First-principles data

1. Ca2Ir2InGa3 in Cm: r²SCAN states at the Fermi level 0.49 per eV per atom
2. β-(Al0.25Ga0.75)2O3/β-(Al0.75Ga0.25)2O3 heterostructure, (010) orientation, at the in-plane lattice constant of β-(Al0.75Ga0.25)2O3: a dielectric-dependent hybrid + spin-orbit coupling electron barrier from the first layer into the second 1.09 eV, calculated first layer's gap 5.74 eV, calculated second layer's gap 7.06 eV
3. orthorhombic ordered Ba0.5Ca0.5Mg3 in Amm2, No. 38: r²SCAN interband ε2 (0.5 eV) 127, interband ε2 (0.75 eV) 57, interband ε2 (1 eV) 41, interband ε2 (1.25 eV) 30, interband ε2 (1.5 eV) 20, interband ε2 (2 eV) 8.7
4. UVP in Pnma: r²SCAN calculated band gap with spin-orbit coupling 0.00 eV
5. triclinic Na2Ni3O5 in P-1, No. 2: r²SCAN+U formation energy -1.3 eV/atom
6. ZrS2 in P63mc: r²SCAN + spin-orbit coupling (remark: The undoped crystal's own electrons and holes change the coefficient by 10 μV/K or more up to 10¹⁸ per cm³ at 900 K, and the second set's often at heavier doping and lower temperature too. Those values hang on the gap, and on giving electrons and holes the same relaxation time. r2SCAN usually makes a gap too narrow. HSE06 gives these bands a gap of 1.77 eV) undoped conductivity over relaxation time (a, 600 K) 9.4e-05 ×10¹⁸ per Ω m s, undoped conductivity over relaxation time (a, 900 K) 0.011 ×10¹⁸ per Ω m s, undoped conductivity over relaxation time (c, 600 K) 9.4e-05 ×10¹⁸ per Ω m s, undoped conductivity over relaxation time (c, 900 K) 0.0087 ×10¹⁸ per Ω m s
7. cubic TiPtSi in F-43m, No. 216, under biaxial strain of -0.5% in the (001) plane: PBEsol lowest optical phonon at the zone centre (negative if imaginary) 260.1 cm⁻¹, mean lattice thermal conductivity at 300 K 32.83 W/(m K), lattice thermal conductivity across the c axis at 300 K 32.76 W/(m K), lattice thermal conductivity along the c axis at 300 K 32.95 W/(m K), mean lattice thermal conductivity at 300 K with a single isotope of each element 34.41 W/(m K)
8. Y2CoAl3 in P63/mmc: r²SCAN field gradient Vzz (Al) -1.74 ×10²¹ V/m², field gradient's asymmetry (Al) 0.61, quadrupole coupling size (Al) 6.18 MHz, highest NQR line (Al) 1.75 MHz
9. Sr2MgRh3As4 in P-4m2: r²SCAN shear modulus 39.5 GPa, Young's modulus 105 GPa, Poisson ratio 0.32, density 6.83 g/cm³, hydrostatic bulk modulus 97.9 GPa, universal anisotropy index 0.29
10. cubic ThO2 in Fm-3m, No. 225: PBEsol, Reuss's bound at 300 K, on the crystal relaxed again in that bulk modulus 196 GPa [lab value: bulk modulus = 195.3 GPa]
11. tetragonal LaAg4Zn2 in I4/mmm, No. 139: r²SCAN absorption of a small sphere in water (400 to 700 nm) 21 μm²/μm³, absorption of a small sphere in water (700 to 1350 nm) 5.0 μm²/μm³
12. rhombohedral B6C in R-3m, No. 166: r²SCAN + spin-orbit coupling (remark: The undoped crystal's own electrons and holes change the coefficient by 10 μV/K or more up to 10²¹ per cm³ at 300 K, up to 10²¹ at 600 K and up to 10²¹ at 900 K, and the second set's often at heavier doping and lower temperature too. Those values hang on the overlap, and on giving electrons and holes the same relaxation time. r2SCAN can close a real gap) undoped conductivity over relaxation time (300 K) 42 ×10¹⁸ per Ω m s, undoped conductivity over relaxation time (600 K) 48 ×10¹⁸ per Ω m s, undoped conductivity over relaxation time (900 K) 54 ×10¹⁸ per Ω m s